Computed values

When Y2NbRu5B2 (P4/mbm) is calculated with DFT (r2SCAN), the wavelength (dip in reflectance) is 690 nm and the reflectance (dip in reflectance) is 46 %.
When Fe3Rh2 (P4/mmm) is calculated with DFT (r2SCAN), the wavelength (dip in reflectance) is 750 nm and the reflectance (dip in reflectance) is 52 %.
When La2NiB10 (Pbam) is calculated with DFT (r2SCAN), the wavelength (dip in reflectance) is 450 nm and the reflectance (dip in reflectance) is 32 %.
We ran DFT (r2SCAN) on IrNb3Te6 (P6322) and found that its wavelength (dip in reflectance) is 610 nm and its reflectance (dip in reflectance) is 39 %.